Calculated properties

1. Ni₆Fe₅Ge (Immm, no. 71): DFT (r2SCAN) smallest commensurate supercell area on Ge(001) with at most 2% strain 129 Å², misfit strain for the best simple lattice match to Ge(001) 11.6 %